* ScAuC [P6$_{3}$mc]: revPBE unit cell volume 94.36 Å³, number of formula units Z 2
* InGaMgO4 [R3m]: MACE-MPA-0 (machine-learned potential) unit cell volume (hexagonal axes) 253.6 Å³, number of formula units Z 3, volume per atom 12.08 Å³
* RuNbO4 [Cmmm]: PBEsol unit cell volume 131.8 Å³, number of formula units Z 2, volume per atom 10.98 Å³
* Sr2LuSbO6 [C2/m]: r²SCAN unit cell volume (Z = 2) 275.0 Å³
* Sr$_{2}$BiNbO$_{6}$ [R3]: r²SCAN unit cell volume (hexagonal axes, Z = 6) 930.0 Å³
* PaCoAsH$_{2}$ [P-6m2]: r²SCAN unit cell volume (Z = 1) 58.95 Å³
* Ni$_{4}$In$_{5}$Sn$_{3}$ [P-43m]: HISS unit cell volume (12 atoms) 229.4 Å³
* Si5Ge6C [Pm]: r²SCAN unit cell volume 235.7 Å³, number of atoms in the cell 12, volume per atom 19.64 Å³
* NaLaAlSbO$_{6}$ [R3]: r²SCAN unit cell volume (hexagonal axes, 30 atoms) 340.2 Å³
* Cu$_{2}$InSn [Pmmn]: SevenNet-l3i5 (machine-learned potential) unit cell volume (8 atoms) 154.1 Å³, volume per atom 19.26 Å³
* Ba$_{2}$PtZn [Amm2]: r²SCAN unit cell volume (Z = 2) 263.9 Å³
* MgCl$_{2}$·2H$_{2}$O [C2/m]: rev-vdW-DF2 unit cell volume (18 atoms) 225.5 Å³
* NbN [Fm-3m]: PBE unit cell volume (8 atoms) 86.26 Å³, volume per atom 10.78 Å³
* Al$_{2}$O$_{3}$ (alumina) [P6$_{3}$/mmc]: rigid-ion Morse (force field) unit cell volume (10 atoms) 87.70 Å³
* A15 W$_{3}$Si [Pm-3n]: MACE-MPA-0 (machine-learned potential) unit cell volume (8 atoms) 119.6 Å³
* SiO$_{2}$ (silica) [C2/m]: PBE unit cell volume 223.7 Å³, number of atoms in the cell 24, volume per atom 9.321 Å³
* monoclinic Hg3ZnBeTe5 [Pm]: PBEsol unit cell volume 613.1 Å³, number of formula units Z 2
* Li$_{2}$NiF$_{5}$ [Cm]: r²SCAN+U unit cell volume 163.7 Å³, number of atoms in the cell 16
* Ti$_{3}$As$_{4}$O$_{12}$ [Ccc2]: HSE06 unit cell volume 1009 Å³, number of formula units Z 4
* LaH2I [R-3m]: r²SCAN+D3(BJ) unit cell volume (hexagonal axes) 498.0 Å³, number of formula units Z 6
* Sr2AuP [R3m]: N12 unit cell volume (hexagonal axes) 370.9 Å³, number of formula units Z 3
* Mo$_{4}$NiP [P4/mcc]: r²SCAN unit cell volume 167.3 Å³, number of atoms in the cell 12
* ilmenite-type CuVO$_{3}$ [R-3]: r²SCAN+U+rVV10 unit cell volume (hexagonal axes, Z = 6) 298.8 Å³
* Zn$_{2}$TeS [P-4m2]: PBEsol unit cell volume 92.90 Å³, number of formula units Z 1